Simulation summary

crystal & symmetry & system & method & remark & O vacancy migration barrier along the lowest-energy path (HSE06) [eV] \\
\hline
delafossite CuFeO2 & R-3m & ion: O, by: vacancy, directions: 1 & a search for hops corrected in HSE06 (with a learned potential, which alone relaxed some or all structures) & here with no correction for the supercell's size & 0.60 \\